Calculated properties

At the DFT-LDA level, Br$_{6}$CsTc in R$\bar{3}$m shows a volume of the unit cell (hexagonal axes, Z = 3) of 738.5 Å³. At the HSE06 hybrid DFT level, CaTi(BO3)2 in R-3 shows a volume of the unit cell (hexagonal axes, 30 atoms) of 313.8 Å³ and a volume per atom of 10.46 Å³.